| crystal | symmetry | method | electrons per atom (filled shells, Te 5p) | band centre from the Fermi level (filled shells, Te 5p) [eV] |
|---|---|---|---|---|
| Nb3MoTe8 | Pm | r²SCAN+rVV10 | 4.1 | -2.86 |